DFT results

We ran r²SCAN on Ca4CuAuN2 in Amm2 and found that its states at Fermi level with spin-orbit coupling is 0.08 per eV per atom. We ran r²SCAN-L on Ir₂CuPtAl₄ in C222, no. 21 and found that its density of states within about 0.2 eV of the Fermi level is 0.311 states/eV per atom. We ran r²SCAN on ZrSi₂N₄ in Cc, no. 9 and found that its calculated least direct gap is 3.19 eV. We ran HSE06 on β-NaFeO2-type zinc germanium nitride and found that its formation energy is -0.26 eV per atom. When AgAuSc₂O₄ in P-6m2, no. 187 is calculated with HSE06, the formation energy is -2.35 eV per atom. When Li4Fe2SiO7 in P-1 is calculated with r²SCAN+U, the nearest neighbours (Si–O) is 1.78 Å, the nearest neighbours (Fe–O) is 1.92 Å and the nearest neighbours (Li–O) is 1.98 Å. We ran r²SCAN+rVV10 on cubic rubidium hexaiodostannate and found that its shear modulus is 7.0 GPa, its Young's modulus is 18.1 GPa, its Poisson ratio is 0.29, its density is 4.58 g/cm³, its hydrostatic bulk modulus is 14.6 GPa and its universal anisotropy index is 1.0. We ran r²SCAN on Mg₂CuGe in P2₁/m, no. 11 and found that its states at the Fermi level is 0.28 per eV per atom. We ran r²SCAN with HSE06 band edges on antisite Cu on the Ho sublattice in Cu1 Ho1 S2 in Pnma (in the growth that favours it most) (remark: further charges may be stable) and found that its formation energy with Fermi level at valence band top (charge -1) is 1.71 eV and its formation energy with Fermi level at valence band top (charge -2) is 2.78 eV. We ran r²SCAN on V₂Fe₃Ge in P6₃/mmc, no. 194 and found that its field gradient Vzz (Ge) is -7.15 ×10²¹ V/m², its field gradient's asymmetry (Ge) is 0.00, its quadrupole coupling size (Ge) is 33.9 MHz and its highest NQR line (Ge) is 5.65 MHz. When Co₅Ni₄ in I4/mmm, no. 139 is calculated with r²SCAN, the volume is 10.6 Å³ per atom. When La₂SiBr₂ in C2/m, no. 12 is calculated with MACE-MPA-0+D3(BJ) (machine-learned potential), the bulk modulus is 23 GPa. We ran r²SCAN on cadmium orthosilicate in Fddd, no. 70 (remark: without LO-TO splitting) and found that its highest zone-center phonon is 935 cm⁻¹. We ran Boltzmann equation in r²SCAN on AgCuZnSiTe₄ in I-4, no. 82 (temperature: 300) and found that its mean lattice thermal conductivity in r2SCAN at 300 K is 3.25 W/(m K), its lattice thermal conductivity in its worst direction at 300 K by the Boltzmann equation in r2SCAN is 2.91 W/(m K), its ratio of the best direction's lattice thermal conductivity to the worst's at 300 K by the Boltzmann equation in r2SCAN is 1.17, its mean width of the phonons, as a share of their frequency, at 300 K by the Boltzmann equation in r2SCAN is 1.97 % and its share of the lattice thermal conductivity that is tunnelling between modes at 300 K by the Boltzmann equation in r2SCAN is 2.79 %. We ran r²SCAN on Ta₄Re in I4/m, no. 87 (external pressure of 5 GPa) and found that its calculated band gap is 0.00 eV. We ran r²SCAN+rVV10 on C12H12CuN2O6S in C2/c and found that its gap slope with pressure is 58.7 meV/GPa, its calculated gap slope with log volume is -1.07 eV, its calculated least direct gap slope with log volume is -1.08 eV and its hydrostatic bulk modulus is 18.3 GPa. When Ag2Mn3S6 in C2/m (at 300 K) is calculated with r²SCAN, the frequency below which heat is carried (50%) is 113 cm-1 and the frequency below which heat is carried (90%) is 255 cm-1. When Ag₈Ni in I4/mmm, no. 139 is calculated with EAM (force field) (remark: without LO-TO splitting), the highest zone-center phonon is 165 cm⁻¹. When Ti₃Ru₄Ga in R-3m, no. 166 is calculated with r²SCAN, the states at the Fermi level per eV per atom of its element (Ti 3d) is 0.48, the states at the Fermi level per eV per atom of its element (Ru 4d) is 0.41, the states at the Fermi level per eV per atom of its element (Ga 4s) is 0.083 and the states at the Fermi level per eV per atom of its element (Ga 4p) is 0.37. When Ca₂Pt₄CuP₃ in P-4m2, no. 115 is calculated with r²SCAN, the unscreened plasma energy of free electrons is 4.27 eV, the least unscreened plasma energy over polarisations is 3.23 eV, the lowest plasmon is 14.90 eV, the sunlight absorbed by an opaque piece is 48 %, the daylight through a 10 nm film is 33 % and the width of hyperbolic range is 0.00 eV. When La₅SbSe₄ in I4/mmm, no. 139 is calculated with r²SCAN+rVV10, the reflectance (450 nm) is 20 %, the reflectance (550 nm) is 23 %, the reflectance (633 nm) is 19 % and the reflectance (650 nm) is 19 %. We ran phonons at Γ and the response to a field (r²SCAN) on CsGaP2 in P21 (temperature: 900, bands: hse06, carriers: electrons, doping: 19) and found that its static permittivity, as AMSET was given it is 9.4 and its polar phonon's effective energy is 18 meV. We ran HSE06+D3 on AgHg₂GaTe₄ in Pmn2₁, no. 31 and found that its calculated band gap is 0.77 eV. We ran r²SCAN on Co2WGa in P4/mmm (remark: The state that began with all its spins parallel has lost its moments, and lies 71 meV per spin above this order in r2SCAN, which is far less than parallel spins do in the model. So its spins don't follow the model, and none of these values can be relied on) and found that its Neel temperature is 371 K, its mean field temperature is 609 K, its Curie Weiss temperature is -852 K and its magnon bandwidth is 356 meV.